r2SCAN, against HSE06's band edges gives interstitial H in spinel cadmium thioaluminate a donor level of interstitial hydrogen below the conduction-band minimum of 1.12 eV and a distance of the deepest charge transition level from the closer band edge of 1.12 eV.